First-principles data

[PET-OMAD-S (machine-learned potential)] Sn4CdSe5 [I4/m]: softest optical mode frequency at q = 0 (negative if unstable) = 27.76 cm-1